DFT results

MgSc₂HfO₆ (space group R3), mobile electrons by HSE06 + SOC → Seebeck coefficient S at T = 900 K and doping concentration 1e+18 cm⁻³ -884 μV K⁻¹, Seebeck coefficient S at T = 900 K and doping concentration 1e+19 cm⁻³ -685 μV K⁻¹, Seebeck coefficient S at T = 900 K and doping concentration 1e+20 cm⁻³ -487 μV K⁻¹, Seebeck coefficient S at T = 900 K and doping concentration 1e+21 cm⁻³ -288 μV K⁻¹
Cd₂TeS (space group P-4m2), mobile electrons by r2SCAN + SOC → Seebeck coefficient S at T = 900 K and doping concentration 1e+18 cm⁻³ -366 μV K⁻¹, Seebeck coefficient S at T = 900 K and doping concentration 1e+19 cm⁻³ -192 μV K⁻¹, Seebeck coefficient S at T = 900 K and doping concentration 1e+20 cm⁻³ -71 μV K⁻¹
BaTe₃ (space group P-42₁m), mobile electrons by HSE06 + SOC → Seebeck coefficient S at T = 900 K and doping concentration 1e+18 cm⁻³ -661 μV K⁻¹, Seebeck coefficient S at T = 900 K and doping concentration 1e+19 cm⁻³ -467 μV K⁻¹, Seebeck coefficient S at T = 900 K and doping concentration 1e+20 cm⁻³ -278 μV K⁻¹, Seebeck coefficient S at T = 900 K and doping concentration 1e+21 cm⁻³ -120 μV K⁻¹
CaGeF₆ (space group R-3), holes in the valence band by HSE06 + SOC (remark: The holes are so heavy that they may hop rather than move in bands, which the calculation assumes) → Seebeck coefficient S at T = 900 K and doping concentration 1e+18 cm⁻³ 977 μV K⁻¹, Seebeck coefficient S at T = 900 K and doping concentration 1e+19 cm⁻³ 779 μV K⁻¹, Seebeck coefficient S at T = 900 K and doping concentration 1e+20 cm⁻³ 581 μV K⁻¹, Seebeck coefficient S at T = 900 K and doping concentration 1e+21 cm⁻³ 382 μV K⁻¹
LaPdSbO₆ (space group P312), holes in the valence band by r2SCAN + SOC → Seebeck coefficient S at T = 900 K and doping concentration 1e+18 cm⁻³ 857 μV K⁻¹, Seebeck coefficient S at T = 900 K and doping concentration 1e+19 cm⁻³ 658 μV K⁻¹, Seebeck coefficient S at T = 900 K and doping concentration 1e+20 cm⁻³ 460 μV K⁻¹, Seebeck coefficient S at T = 900 K and doping concentration 1e+21 cm⁻³ 262 μV K⁻¹
AgMg₂F₅ (space group Cmcm), holes in the valence band by HSE06 + SOC → Seebeck coefficient S at T = 900 K and doping concentration 1e+18 cm⁻³ 823 μV K⁻¹, Seebeck coefficient S at T = 900 K and doping concentration 1e+19 cm⁻³ 624 μV K⁻¹, Seebeck coefficient S at T = 900 K and doping concentration 1e+20 cm⁻³ 426 μV K⁻¹, Seebeck coefficient S at T = 900 K and doping concentration 1e+21 cm⁻³ 226 μV K⁻¹
ZnSb2 (space group P21/c), holes by r2SCAN + SOC (remark: The undoped crystal's own electrons and holes change the coefficient by 10 μV/K or more up to 10¹⁸ per cm³ at 600 K and up to 10¹⁹ at 900 K, and the second set's often at heavier doping and lower temperature too. Those values hang on the gap, and on giving electrons and holes the same relaxation time. r2SCAN usually makes a gap too narrow. HSE06 gives these bands a gap of 0.80 eV) → Seebeck coefficient S at T = 900 K and doping concentration 1e+18 cm⁻³ 96 μV K⁻¹, Seebeck coefficient S at T = 900 K and doping concentration 1e+19 cm⁻³ 315 μV K⁻¹, Seebeck coefficient S at T = 900 K and doping concentration 1e+20 cm⁻³ 185 μV K⁻¹, Seebeck coefficient S at T = 900 K and doping concentration 1e+21 cm⁻³ 54 μV K⁻¹
BaPb (space group Cmcm), holes by HSE06 + SOC → Seebeck coefficient S at T = 900 K and doping concentration 1e+18 cm⁻³ -18 μV K⁻¹, Seebeck coefficient S at T = 900 K and doping concentration 1e+19 cm⁻³ -18 μV K⁻¹, Seebeck coefficient S at T = 900 K and doping concentration 1e+20 cm⁻³ -17 μV K⁻¹, Seebeck coefficient S at T = 900 K and doping concentration 1e+21 cm⁻³ -3 μV K⁻¹
BaSnF₆ (space group R-3), mobile electrons by r2SCAN + SOC → Seebeck coefficient S at T = 900 K and doping concentration 1e+18 cm⁻³ -582 μV K⁻¹, Seebeck coefficient S at T = 900 K and doping concentration 1e+19 cm⁻³ -384 μV K⁻¹, Seebeck coefficient S at T = 900 K and doping concentration 1e+20 cm⁻³ -196 μV K⁻¹, Seebeck coefficient S at T = 900 K and doping concentration 1e+21 cm⁻³ -60 μV K⁻¹
trigonal GeSb₄Te₇, mobile electrons by HSE06 + SOC → Seebeck coefficient S at T = 900 K and doping concentration 1e+18 cm⁻³ 45 μV K⁻¹, Seebeck coefficient S at T = 900 K and doping concentration 1e+19 cm⁻³ -63 μV K⁻¹
AgBi₂InS₅ (space group Cmc2₁), holes in the valence band by HSE06 + SOC → Seebeck coefficient S at T = 900 K and doping concentration 1e+18 cm⁻³ 690 μV K⁻¹, Seebeck coefficient S at T = 900 K and doping concentration 1e+19 cm⁻³ 493 μV K⁻¹, Seebeck coefficient S at T = 900 K and doping concentration 1e+20 cm⁻³ 296 μV K⁻¹, Seebeck coefficient S at T = 900 K and doping concentration 1e+21 cm⁻³ 111 μV K⁻¹
TeSe5 (space group C2), electrons by HSE06 + SOC → Seebeck coefficient S at T = 900 K and doping concentration 1e+18 cm⁻³ -581 μV K⁻¹, Seebeck coefficient S at T = 900 K and doping concentration 1e+19 cm⁻³ -388 μV K⁻¹, Seebeck coefficient S at T = 900 K and doping concentration 1e+20 cm⁻³ -222 μV K⁻¹, Seebeck coefficient S at T = 900 K and doping concentration 1e+21 cm⁻³ -122 μV K⁻¹
GeRuS (space group Pmn2₁), mobile electrons by r2SCAN + SOC (remark: The undoped crystal's own electrons and holes change the coefficient by 10 μV/K or more up to 10¹⁸ per cm³ at 600 K and up to 10¹⁹ at 900 K, and the second set's often at heavier doping and lower temperature too. Those values hang on the gap, and on giving electrons and holes the same relaxation time. r2SCAN usually makes a gap too narrow. HSE06 gives these bands a gap of 1.34 eV) → Seebeck coefficient S at T = 900 K and doping concentration 1e+18 cm⁻³ -176 μV K⁻¹, Seebeck coefficient S at T = 900 K and doping concentration 1e+19 cm⁻³ -424 μV K⁻¹, Seebeck coefficient S at T = 900 K and doping concentration 1e+20 cm⁻³ -367 μV K⁻¹, Seebeck coefficient S at T = 900 K and doping concentration 1e+21 cm⁻³ -184 μV K⁻¹
W₂MoSe₄S₂ (space group P3m1), holes in the valence band by r2SCAN + SOC (remark: The undoped crystal's own electrons and holes change the coefficient by 10 μV/K or more up to 10¹⁸ per cm³ at 600 K and up to 10¹⁹ at 900 K, and the second set's often at heavier doping and lower temperature too. Those values, of which some even have their sign reversed, hang on the gap, and on giving electrons and holes the same relaxation time. r2SCAN usually makes a gap too narrow. HSE06 gives these bands a gap of 0.84 eV) → Seebeck coefficient S at T = 900 K and doping concentration 1e+18 cm⁻³ -20 μV K⁻¹, Seebeck coefficient S at T = 900 K and doping concentration 1e+19 cm⁻³ 352 μV K⁻¹, Seebeck coefficient S at T = 900 K and doping concentration 1e+20 cm⁻³ 226 μV K⁻¹, Seebeck coefficient S at T = 900 K and doping concentration 1e+21 cm⁻³ 101 μV K⁻¹
YZnAsO (space group P4/nmm), mobile electrons by r2SCAN + SOC → Seebeck coefficient S at T = 900 K and doping concentration 1e+18 cm⁻³ -772 μV K⁻¹, Seebeck coefficient S at T = 900 K and doping concentration 1e+19 cm⁻³ -575 μV K⁻¹, Seebeck coefficient S at T = 900 K and doping concentration 1e+20 cm⁻³ -378 μV K⁻¹, Seebeck coefficient S at T = 900 K and doping concentration 1e+21 cm⁻³ -193 μV K⁻¹
Na₂B₂O₄(OH)₄·6H₂O (space group P-1), holes in the valence band by r2SCAN + SOC (remark: The holes are so heavy that they may hop rather than move in bands, which the calculation assumes) → Seebeck coefficient S at T = 900 K and doping concentration 1e+18 cm⁻³ 781 μV K⁻¹, Seebeck coefficient S at T = 900 K and doping concentration 1e+19 cm⁻³ 582 μV K⁻¹, Seebeck coefficient S at T = 900 K and doping concentration 1e+20 cm⁻³ 383 μV K⁻¹, Seebeck coefficient S at T = 900 K and doping concentration 1e+21 cm⁻³ 177 μV K⁻¹
Na₃MoO₃F₃ (space group R3), mobile electrons by r2SCAN + SOC → Seebeck coefficient S at T = 900 K and doping concentration 1e+18 cm⁻³ -772 μV K⁻¹, Seebeck coefficient S at T = 900 K and doping concentration 1e+19 cm⁻³ -574 μV K⁻¹, Seebeck coefficient S at T = 900 K and doping concentration 1e+20 cm⁻³ -376 μV K⁻¹, Seebeck coefficient S at T = 900 K and doping concentration 1e+21 cm⁻³ -180 μV K⁻¹
Li₄TiO₄ (space group Cmcm), mobile electrons by HSE06 + SOC (remark: The electrons are so heavy that they may hop rather than move in bands, which the calculation assumes) → Seebeck coefficient S at T = 900 K and doping concentration 1e+18 cm⁻³ -824 μV K⁻¹, Seebeck coefficient S at T = 900 K and doping concentration 1e+19 cm⁻³ -626 μV K⁻¹, Seebeck coefficient S at T = 900 K and doping concentration 1e+20 cm⁻³ -427 μV K⁻¹, Seebeck coefficient S at T = 900 K and doping concentration 1e+21 cm⁻³ -228 μV K⁻¹
InVO₄-V, holes in the valence band by r2SCAN + SOC → Seebeck coefficient S at T = 900 K and doping concentration 1e+18 cm⁻³ 798 μV K⁻¹, Seebeck coefficient S at T = 900 K and doping concentration 1e+19 cm⁻³ 600 μV K⁻¹, Seebeck coefficient S at T = 900 K and doping concentration 1e+20 cm⁻³ 403 μV K⁻¹, Seebeck coefficient S at T = 900 K and doping concentration 1e+21 cm⁻³ 213 μV K⁻¹
BeCN₂ (space group I-42d), mobile electrons by HSE06 + SOC → Seebeck coefficient S at T = 900 K and doping concentration 1e+18 cm⁻³ -706 μV K⁻¹, Seebeck coefficient S at T = 900 K and doping concentration 1e+19 cm⁻³ -508 μV K⁻¹, Seebeck coefficient S at T = 900 K and doping concentration 1e+20 cm⁻³ -313 μV K⁻¹, Seebeck coefficient S at T = 900 K and doping concentration 1e+21 cm⁻³ -143 μV K⁻¹
Sc₃InS₆ (space group R3), mobile electrons by HSE06 + SOC → Seebeck coefficient S at T = 900 K and doping concentration 1e+18 cm⁻³ -728 μV K⁻¹, Seebeck coefficient S at T = 900 K and doping concentration 1e+19 cm⁻³ -529 μV K⁻¹, Seebeck coefficient S at T = 900 K and doping concentration 1e+20 cm⁻³ -331 μV K⁻¹, Seebeck coefficient S at T = 900 K and doping concentration 1e+21 cm⁻³ -136 μV K⁻¹
Cu2ZnGeSe2S2 (space group Fmm2), electrons by HSE06 + SOC → Seebeck coefficient S at T = 900 K and doping concentration 1e+18 cm⁻³ -494 μV K⁻¹, Seebeck coefficient S at T = 900 K and doping concentration 1e+19 cm⁻³ -308 μV K⁻¹, Seebeck coefficient S at T = 900 K and doping concentration 1e+20 cm⁻³ -165 μV K⁻¹
InS (space group I4/mmm), mobile electrons by r2SCAN + SOC (remark: The undoped crystal's own electrons and holes change the coefficient by 10 μV/K or more up to 10¹⁹ per cm³ at 600 K and up to 10²⁰ at 900 K, and the second set's often at heavier doping and lower temperature too. Those values hang on the gap, and on giving electrons and holes the same relaxation time. r2SCAN usually makes a gap too narrow. HSE06 gives these bands a gap of 0.63 eV) → Seebeck coefficient S at T = 900 K and doping concentration 1e+18 cm⁻³ -22 μV K⁻¹, Seebeck coefficient S at T = 900 K and doping concentration 1e+19 cm⁻³ -109 μV K⁻¹, Seebeck coefficient S at T = 900 K and doping concentration 1e+20 cm⁻³ -213 μV K⁻¹, Seebeck coefficient S at T = 900 K and doping concentration 1e+21 cm⁻³ -76 μV K⁻¹
Li₆Nb₂O₇ (space group P-1), mobile electrons by r2SCAN + SOC (remark: The undoped crystal's own electrons and holes change the coefficient by 10 μV/K or more up to 10¹⁹ per cm³ at 600 K and up to 10²⁰ at 900 K, and the second set's often at heavier doping and lower temperature too. Those values, of which some even have their sign reversed, hang on the gap, and on giving electrons and holes the same relaxation time. r2SCAN usually makes a gap too narrow. HSE06 gives these bands a gap of 1.28 eV) → Seebeck coefficient S at T = 900 K and doping concentration 1e+18 cm⁻³ 53 μV K⁻¹, Seebeck coefficient S at T = 900 K and doping concentration 1e+19 cm⁻³ -4 μV K⁻¹, Seebeck coefficient S at T = 900 K and doping concentration 1e+20 cm⁻³ -219 μV K⁻¹, Seebeck coefficient S at T = 900 K and doping concentration 1e+21 cm⁻³ -121 μV K⁻¹